Crystal	Space group	Theory	Inverse screening length [Å⁻¹]
chalcopyrite AgAlS₂	-	a fit to the RPA's screening (on r2SCAN's bands)	1.27
Cu₂GaAlSe₄	#82	a fit to the RPA's screening (on r2SCAN's bands)	1.22